Calculated properties

InGaSnO5 [P2/m]
functional: r2SCAN
occupation n_4p per Ga atom: 0.7
Ga 4p-band center vs. VBM (occupied states): -3.31 eV
occupation n_5s per Sn atom: 0.7
Sn 5s-band center vs. VBM (occupied states): -6.33 eV
occupation n_5p per Sn atom: 0.9
Sn 5p-band center vs. VBM (occupied states): -3.61 eV

CoInSn [Fddd, orthorhombic]
functional: r2SCAN
occupation n_5s per Sn atom: 1.4
occupied Sn 5s band centre relative to EF: -7.30 eV
occupation n_5p per Sn atom: 2.6
occupied Sn 5p band centre relative to EF: -3.88 eV

Ca3Ni2 [R-3, rhombohedral]
functional: r2SCAN
occupation n_3d per Ni atom: 9.2
occupied Ni 3d band centre relative to EF: -1.31 eV

Sr2YCu2AlO7 [Ima2, orthorhombic]
functional: r²SCAN+U
occupation n_2p per O atom: 5.2
O 2p-band center vs. VBM (occupied states): -2.57 eV

BaAuCmSe3 [Cmcm, orthorhombic]
functional: r²SCAN+rVV10
occupation n_5p per Ba atom: 6.0
Ba 5p-band center vs. VBM (occupied states): -13.03 eV
occupation n_5d per Au atom: 9.6
Au 5d-band center vs. VBM (occupied states): -3.83 eV
Cm 6d orbital occupancy per atom: 2.0
Cm 5f orbital occupancy per atom: 7.2

LiYbW2O8 [P2/c, monoclinic]
functional: r2SCAN
occupation n_2p per O atom: 4.8
O 2p-band center vs. VBM (occupied states): -2.39 eV

NiPt3O6 [Cmmm, orthorhombic]
functional: r²SCAN+U
occupation n_3d per Ni atom: 8.2
Ni 3d-band center vs. VBM (occupied states): -4.63 eV
occupation n_5d per Pt atom: 7.9
Pt 5d-band center vs. VBM (occupied states): -4.26 eV
occupation n_2p per O atom: 4.9
O 2p-band center vs. VBM (occupied states): -5.59 eV

C13H20O4 [C2]
functional: r²SCAN+rVV10
occupation n_2p per C atom: 2.8
C 2p-band center vs. VBM (occupied states): -4.02 eV
occupation n_1s per H atom: 0.7
H 1s-band center vs. VBM (occupied states): -4.09 eV
occupation n_2p per O atom: 4.5
O 2p-band center vs. VBM (occupied states): -3.30 eV

ordered BaGa3.5Al0.5 [P-4m2, tetragonal]
functional: r2SCAN
occupation n_3p per Al atom: 2.1
occupied Al 3p band centre relative to EF: -3.51 eV

CaY4Al5 [P4/mmm, tetragonal]
functional: r2SCAN
occupation n_4d per Y atom: 2.2
occupied Y 4d band centre relative to EF: -2.12 eV
occupation n_3p per Al atom: 2.3
occupied Al 3p band centre relative to EF: -2.07 eV

TiTa8Nb2 [C2/m, monoclinic]
functional: r2SCAN
occupation n_3d per Ti atom: 2.8
occupied Ti 3d band centre relative to EF: -1.19 eV
occupation n_5d per Ta atom: 4.0
occupied Ta 5d band centre relative to EF: -1.69 eV
occupation n_4d per Nb atom: 4.3
occupied Nb 4d band centre relative to EF: -1.71 eV

TiRuIr2 [P4/mmm, tetragonal]
functional: r2SCAN
occupation n_3d per Ti atom: 2.8
occupied Ti 3d band centre relative to EF: -2.42 eV
occupation n_4d per Ru atom: 7.3
occupied Ru 4d band centre relative to EF: -2.66 eV
occupation n_5d per Ir atom: 7.9
occupied Ir 5d band centre relative to EF: -3.30 eV

La5Ni2Cu [I4/mcm, tetragonal]
functional: r2SCAN
occupation n_5d per La atom: 2.4
occupied La 5d band centre relative to EF: -1.53 eV
occupation n_4f per La atom: 0.2
occupied La 4f band centre relative to EF: -1.28 eV
occupation n_3d per Ni atom: 8.8
occupied Ni 3d band centre relative to EF: -1.96 eV

C2H9AgN2O2 [P21/c]
functional: r²SCAN+rVV10
occupation n_4d per Ag atom: 9.8
Ag 4d-band center vs. VBM (occupied states): -2.90 eV
occupation n_2p per C atom: 2.5
C 2p-band center vs. VBM (occupied states): -5.80 eV
occupation n_2p per O atom: 4.7
O 2p-band center vs. VBM (occupied states): -3.65 eV

Sc2HfNi [Cmcm, orthorhombic]
functional: r2SCAN
occupation n_3d per Sc atom: 1.8
occupied Sc 3d band centre relative to EF: -1.44 eV
occupation n_5d per Hf atom: 3.2
occupied Hf 5d band centre relative to EF: -1.53 eV
occupation n_3d per Ni atom: 8.8
occupied Ni 3d band centre relative to EF: -2.43 eV

C14H11BrO2S [P21, monoclinic]
functional: r²SCAN+rVV10
occupation n_3p per S atom: 3.7
S 3p-band center vs. VBM (occupied states): -3.41 eV
occupation n_4p per Br atom: 5.0
Br 4p-band center vs. VBM (occupied states): -2.80 eV

Hf2Pt2SnGe [Pm]
functional: r2SCAN
occupation n_5p per Sn atom: 3.1
Sn 5p-band center vs. VBM (occupied states): -3.02 eV
occupation n_4s per Ge atom: 1.4
Ge 4s-band center vs. VBM (occupied states): -8.79 eV
occupation n_4p per Ge atom: 3.1
Ge 4p-band center vs. VBM (occupied states): -3.03 eV

SrMg3Ga2 [C2/m, monoclinic]
functional: r2SCAN
occupation n_4s per Ga atom: 1.6
occupied Ga 4s band centre relative to EF: -6.10 eV
occupation n_4p per Ga atom: 3.5
occupied Ga 4p band centre relative to EF: -1.75 eV

Ag2I2Cl5 [C2/m, monoclinic]
functional: r²SCAN+rVV10
occupation n_4d per Ag atom: 9.7
occupied Ag 4d band centre relative to EF: -3.20 eV
occupation n_5p per I atom: 4.6
occupied I 5p band centre relative to EF: -2.74 eV
occupation n_3p per Cl atom: 5.4
occupied Cl 3p band centre relative to EF: -2.90 eV

potassium tetrasulfide [I-42d, tetragonal]
functional: r²SCAN+rVV10
occupation n_3p per K atom: 6.0
K 3p-band center vs. VBM (occupied states): -13.07 eV
occupation n_3p per S atom: 4.5
S 3p-band center vs. VBM (occupied states): -2.70 eV

Ca3Y3Ni4 [Amm2, orthorhombic]
functional: r2SCAN
occupation n_4d per Y atom: 2.2
occupied Y 4d band centre relative to EF: -1.82 eV
occupation n_3d per Ni atom: 9.0
occupied Ni 3d band centre relative to EF: -1.68 eV

Rh3Al4 [R-3m, rhombohedral]
functional: r2SCAN
occupation n_4d per Rh atom: 8.5
occupied Rh 4d band centre relative to EF: -2.88 eV
occupation n_3p per Al atom: 2.0
occupied Al 3p band centre relative to EF: -3.75 eV

Pd9Sb2Te [P4/mmm, tetragonal]
functional: r2SCAN
occupation n_5s per Te atom: 1.8
occupied Te 5s band centre relative to EF: -12.20 eV
occupation n_5p per Te atom: 4.0
occupied Te 5p band centre relative to EF: -4.73 eV

BaSnB12 [Fm-3m, cubic]
functional: r2SCAN
occupation n_5p per Ba atom: 5.9
Ba 5p-band center vs. VBM (occupied states): -12.31 eV
occupation n_5s per Sn atom: 1.9
Sn 5s-band center vs. VBM (occupied states): -5.07 eV
occupation n_5p per Sn atom: 1.0
Sn 5p-band center vs. VBM (occupied states): -5.00 eV